Calculated properties

crystal & symmetry & case & method & harmonic lattice specific heat at 298 K computed with the PBEsol functional [J/(mol K)] \\
\hline
Cu2N2IBr & Pmn21 & - & PBEsol, harmonic, at constant volume & 132.6 \\
BiCdHSr & P-3m1 & element: Sr & PBEsol, harmonic, at constant volume & 84.0 \\